At the r2SCAN meta-GGA level, Y₂Pt₂In₃ in C2/m shows a field gradient Vzz (Y) of -3.79 ×10²¹ V/m² and a field gradient's asymmetry (Y) of 0.96.
According to r²SCAN+rVV10, RbUO₃I in P2₁/m has a field gradient Vzz (Rb) of 4.10 ×10²¹ V/m², a field gradient's asymmetry (Rb) of 0.01, a quadrupole coupling size (Rb) of 13.2 MHz, a highest NQR line (Rb) of 6.61 MHz, a field gradient Vzz (U) of 59.0 ×10²¹ V/m² and a field gradient's asymmetry (U) of 0.77.
According to r2SCAN meta-GGA, Ca₃ScZr₂As₆ in C2/m has a field gradient Vzz (Sc) of -0.63 ×10²¹ V/m², a field gradient's asymmetry (Sc) of 0.04, a quadrupole coupling size (Sc) of 3.37 MHz, a highest NQR line (Sc) of 0.722 MHz, a field gradient Vzz (Zr) of -1.33 ×10²¹ V/m² and a field gradient's asymmetry (Zr) of 0.01.
At the r²SCAN+rVV10 level, CuMo₆Se₆ in C2/m shows a field gradient Vzz (Cu) of -4.07 ×10²¹ V/m², a field gradient's asymmetry (Cu) of 0.92, a quadrupole coupling size (Cu) of 21.6 MHz and a highest NQR line (Cu) of 12.3 MHz.
At the r2SCAN meta-GGA level, Pd₂Pt₂Cu₃ in C2/m shows a field gradient Vzz (Pd) of -1.52 ×10²¹ V/m², a quadrupole coupling size (Pd) of 24.2 MHz and a highest NQR line (Pd) of 7.26 MHz.
According to r2SCAN meta-GGA, Pd₄Au₃Sn₂ in C2/m has a field gradient Vzz (Sn) of 8.68 ×10²¹ V/m² and a field gradient's asymmetry (Sn) of 0.65.
According to r²SCAN+rVV10, TlLaHgTe₃ in Cmcm has a field gradient Vzz (Tl) of -4.96 ×10²¹ V/m², a field gradient Vzz (La) of 4.82 ×10²¹ V/m², a field gradient's asymmetry (La) of 0.36, a quadrupole coupling size (La) of 24.0 MHz and a highest NQR line (La) of 5.07 MHz.
According to r²SCAN+rVV10, AlHSe in Pnnm has a field gradient Vzz (Al) of -4.62 ×10²¹ V/m², a field gradient's asymmetry (Al) of 0.02, a quadrupole coupling size (Al) of 16.4 MHz, a highest NQR line (Al) of 4.92 MHz, a field gradient Vzz (H) of 1.04 ×10²¹ V/m² and a field gradient's asymmetry (H) of 0.04.
At the r2SCAN meta-GGA level, NbRhPt₃ in Cmcm shows a field gradient Vzz (Nb) of -2.11 ×10²¹ V/m², a field gradient's asymmetry (Nb) of 0.42, a quadrupole coupling size (Nb) of 16.3 MHz, a highest NQR line (Nb) of 2.68 MHz, a field gradient Vzz (Rh) of -7.43 ×10²¹ V/m² and a field gradient's asymmetry (Rh) of 0.16.
According to r²SCAN+rVV10, Ac₂Ni₂I in P6̄m2 has a field gradient Vzz (Ac) of -6.91 ×10²¹ V/m², a field gradient's asymmetry (Ac) of 0.00, a field gradient Vzz (I) of 12.6 ×10²¹ V/m², a field gradient's asymmetry (I) of 0.00, a quadrupole coupling size (I) of 209 MHz and a highest NQR line (I) of 62.8 MHz.
According to r2SCAN meta-GGA, ScTi₉N₉ in P1̄ has a field gradient Vzz (Sc) of 0.19 ×10²¹ V/m², a field gradient's asymmetry (Sc) of 0.22, a quadrupole coupling size (Sc) of 1.02 MHz and a highest NQR line (Sc) of 0.218 MHz.
At the r2SCAN meta-GGA level, W₃NiP₄ in Pm shows a field gradient Vzz (Ni) of -1.11 ×10²¹ V/m², a field gradient's asymmetry (Ni) of 0.67, a quadrupole coupling size (Ni) of 4.36 MHz and a highest NQR line (Ni) of 2.34 MHz.